When BaAs₃ in C2/m is calculated with r2SCAN + spin-orbit coupling (remark: The undoped crystal's own electrons and holes change the coefficient by 10 μV/K or more up to 10²⁰ per cm³ at 300 K, up to 10²⁰ at 600 K and up to 10²⁰ at 900 K, and the second set's often at heavier doping and lower temperature too. Those values, of which some even have their sign reversed, hang on the overlap, and on giving electrons and holes the same relaxation time. r2SCAN can close a real gap), the undoped thermopower at 300 K with ∇T along the direction of best electrical conduction is 12 uV/K, the undoped thermopower at 600 K with ∇T along the direction of best electrical conduction is 7 uV/K, the undoped thermopower at 900 K with ∇T along the direction of best electrical conduction is -7 uV/K, the Seebeck coefficient S of the undoped material at 300 K along the axis of second-highest conductivity is 16 uV/K, the Seebeck coefficient S of the undoped material at 600 K along the axis of second-highest conductivity is 23 uV/K and the Seebeck coefficient S of the undoped material at 900 K along the axis of second-highest conductivity is 30 uV/K.